TiCoAl₂ (No. 123) by rSCAN (remark: other calculations of this phase find no net moment) → total magnetic moment 1.65 μB per formula unit
MnSiO3 (C2/c) by HSE06 → net magnetisation per formula unit 0.00 μB
Sc6AlSb2 (P-62m) by r2SCAN → total magnetic moment 5.73 μB/formula unit
He₂FeSiF₆ (No. 139) by r²SCAN+U → magnetic moment 0.00 μB/formula unit
Hg₁₀Te₉ (No. 156) by r2SCAN → total spin moment 0.00 μB/formula unit
Sr₂Mg₃PdZn₄ (No. 25) by PBEsol → total magnetic moment 0.00 μB/formula unit
NaThMnH6 (F-43m) by r2SCAN → magnetic moment 0.00 μB/formula unit
SrTaO₃ (No. 62) by r2SCAN → total spin moment 0.00 μB/formula unit
TiWO₄ (No. 12) by r2SCAN → net moment per formula unit 0.00 μB
TbAu₂Pb₅ (No. 123) by r2SCAN (remark: 4f moments left out) → magnetic moment 0.00 μB per formula unit
FePTe (No. 14) by r2SCAN → total magnetic moment 0.00 μB/formula unit
MgZr₅N₆ (No. 12) by r²SCAN+rVV10 → total magnetic moment per formula unit 0.00 μB